Computed values

Fe$_{3}$NiB$_{2}$ (space group Fmm2) | SevenNet-l3i5 (machine-learned potential) | volume of the unit cell: 215.4 Å³ | number of formula units Z: 4
HgTe2O5 (space group P21) | r²SCAN | unit cell volume (Z = 2): 263.4 Å³
ScPd2Cu (space group P4/mmm) | r²SCAN | unit-cell volume (Z = 1): 59.78 Å³
BaZn$_{2}$O$_{3}$ (space group Immm) | r²SCAN | conventional cell volume: 159.7 Å³ | number of formula units Z: 2 | volume per atom: 13.31 Å³
Na2PdI6 (space group R-3) | rev-vdW-DF2 | conventional cell volume (hexagonal axes): 935.4 Å³ | number of atoms in the cell: 27
silver chromium disulfide (AgCrS$_{2}$) (space group R3m) | r²SCAN | cell volume (hexagonal axes): 219.8 Å³ | number of formula units Z: 3 | volume per atom: 18.32 Å³
HgF2 (space group Pnma) | r2SCAN+rVV10 | cell volume (12 atoms): 152.4 Å³
Mg$_{2}$Zn$_{3}$Te$_{5}$ (space group I4/mmm) | r²SCAN | volume of the conventional unit cell (20 atoms): 494.4 Å³
Ni$_{3}$SnSb$_{5}$ (space group P2/m) | r²SCAN | unit cell volume: 378.5 Å³ | number of formula units Z: 2 | volume per atom: 21.03 Å³
Y$_{2}$IrSi$_{2}$ (space group P4/mbm) | HSE | cell volume V (Z = 2): 187.5 Å³ | volume per atom: 18.75 Å³
rutile-type nickelous fluoride | PET-OMat-S (machine-learned potential) (remark: not the ground state) | unit cell volume (6 atoms): 69.04 Å³ | volume per atom: 11.51 Å³
zirconium orthogermanate (ZrGeO$_{4}$) (space group Pmmm) | rigid-ion Morse (force field) | unit cell volume: 135.0 Å³ | number of formula units Z: 2
LiFeF$_{4}$ (space group I4$_{1}$/amd) | PBE+U (remark: not the ground state) | volume of the conventional unit cell: 277.5 Å³ | number of formula units Z: 4
TiPtSe$_{3}$Te (space group Pm) | rev-vdW-DF2 | volume of the conventional unit cell: 134.9 Å³ | number of formula units Z: 1
KTmSnCl6 (space group P312) | r2SCAN+rVV10 | unit cell volume: 278.1 Å³ | number of formula units Z: 1 | volume per atom: 30.90 Å³
Ba$_{3}$Bi$_{2}$ (space group P$\bar{3}$m1) | MACE-MPA-0 (machine-learned potential) | unit-cell volume: 240.5 Å³ | number of formula units Z: 1